Calculations on AuHf₂ (I4/mmm) with BLYP yield a cell volume of 128.8 Å³ and a number of formula units Z of 2.
With HSE12+SOC, we obtain for Ga₃Y₆Mg₂Si (I4mm) a volume of the conventional unit cell of 572.0 Å³ and a number of formula units Z of 2.
Calculations on Al₂ZnAg (R3m) with r²SCAN yield a cell volume (hexagonal axes) of 190.1 Å³ and a number of atoms in the cell of 12.
Calculations on Cr₂LiIO₆ (R3) with PBEsol yield a unit-cell volume (hexagonal axes, 30 atoms) of 317.4 Å³.
Calculations on TiNa₆Cl₈ (R-3m) with r²SCAN+U yield a volume of the unit cell (hexagonal axes) of 1048 Å³ and a number of formula units Z of 3.
Calculations on Ra2SrTi3O9 (Cmm2) with r²SCAN yield a unit cell volume of 396.0 Å³ and a number of formula units Z of 2.
Calculations on Au₂KCs₃Sb₂ (Pm) with r²SCAN+rVV10 yield a cell volume V of 312.2 Å³ and a number of formula units Z of 1.
With r²SCAN+U, we obtain for Ni5O6 (C2/m) a cell volume V (22 atoms) of 224.6 Å³.
Calculations on WSTe (R3m) with r²SCAN+D3(BJ) yield a cell volume (hexagonal axes, Z = 3) of 192.2 Å³.
With PET-MAD-S 1.6 (machine-learned potential), we obtain for CuNiCoMo (I-4m2) a unit cell volume (8 atoms) of 94.21 Å³ and a volume per atom of 11.78 Å³.
With rVV10, we obtain for aluminum monosulfide (Fmm2) a volume of the unit cell (16 atoms) of 359.7 Å³.
Calculations on AlBiPAs (P-4m2) with rMS-RPBEl yield a cell volume (8 atoms) of 223.3 Å³.
Calculations on Hf₂CuScN₄ (Cmcm) with PBEsol yield a unit-cell volume of 361.7 Å³ and a number of atoms in the cell of 32.
With r²SCAN, we obtain for BiYLi₂Te₄ (P2/m) a unit cell volume of 236.3 Å³ and a number of atoms in the cell of 8.
Calculations on tin(IV) sulfide (I-42d) with PET-MAD-S 1.6+D3(BJ) (machine-learned potential) (remark: doubtful: it relaxed to a cell whose proportions differ from the given one's by over 8%) yield a cell volume V (Z = 4) of 322.7 Å³.
Calculations on InAlLa₂O₆ (P2₁/c) with r²SCAN+rVV10 yield a cell volume (20 atoms) of 247.8 Å³.
Calculations on In₃P₂As (Pmm2) with PBEsol yield a cell volume V of 315.6 Å³ and a number of formula units Z of 2.
Calculations on ZnAu₂Cl₄ (I-42m) with HISS+SOC yield a unit cell volume of 391.6 Å³, a number of atoms in the cell of 14 and a volume per atom of 27.97 Å³.
Calculations on WAgO₃ (Pm-3m) with r²SCAN yield a unit cell volume of 59.15 Å³ and a number of formula units Z of 1.
Calculations on t-zirconium oxide with PBE yield a cell volume V of 69.24 Å³, a number of formula units Z of 2 and a volume per atom of 11.54 Å³.
With revPBE+D3, we obtain for CuInTe2 (I-42d) a volume of the conventional unit cell (16 atoms) of 471.4 Å³.
With r²SCAN, we obtain for AlRh₂Ni₂NaKSi₃ (P4mm) a cell volume V (Z = 1) of 176.8 Å³.
With r²SCAN, we obtain for BaMgZn4P4 (P-3m1) a unit-cell volume (Z = 1) of 195.9 Å³.
Calculations on Ir₄LuLa (F-43m) with r²SCAN yield a conventional cell volume (24 atoms) of 437.8 Å³.